Computed values

We ran r²SCAN+rVV10 on S₅Ta in P2₁/m and found that its N_5d(E_F) of Ta in states/(eV·Ta atom) is 0.63 and its N_3p(E_F) of S in states/(eV·S atom) is 0.18.